Calculated properties

We ran r²SCAN on Fe4Co8GaSi3 (R-3m) and found that its slope of ln(magnetic moment) vs. ln(volume) is 0.27 and its bulk modulus (K) is 227 GPa.